Computed values

When Y₃Pd₇Si₄ (C2/m, #12) is calculated with r2SCAN, the PDOS(E_F) of yttrium 4d orbitals per eV per atom of Y is 0.53, the PDOS(E_F) of palladium 4d orbitals per eV per atom of Pd is 0.24 and the PDOS(E_F) of silicon 3p orbitals per eV per atom of Si is 0.48.
When CaNiAuSi₂ (I4̄m2, #119) is calculated with r2SCAN, the elastic stiffness C11 is 181 GPa, the elastic stiffness C12 is 56.0 GPa, the elastic stiffness C13 is 85.5 GPa, the elastic stiffness C33 is 198 GPa, the elastic stiffness C44 is 56.3 GPa and the elastic stiffness C66 is 30.4 GPa.
We ran r²SCAN+rVV10 on I-42d ZnSnAs2(101) on Imma Zn2SnO4(001) [spinel (100)] and found that its shortest nearest-neighbor distance across the interface is 1.91 Å.
We ran r2SCAN on LaPt₅ (P6/mmm, #191) and found that its total DOS at the Fermi energy calculated with SOC is 0.68 per eV per atom and its cohesive energy per atom with spin-orbit coupling (SOC) is 5.73 eV/atom.